Computed values

Ti5P3 in No. 193
functional: r²SCAN
conventional cell volume: 231.2 Å³
number of formula units Z: 2